[r2SCAN+rVV10] Si2S3 in R-3: conventional cell volume (hexagonal axes) = 610.3 Å³, number of formula units Z = 6
[PET-MAD-S 1.6 (machine-learned potential)] RaAg2SiS4 in I222, #23 (remark: doubtful: it relaxed to a cell whose proportions differ from the given one's by over 8%): unit cell volume = 387.7 Å³, number of atoms in the cell = 16, volume per atom = 24.23 Å³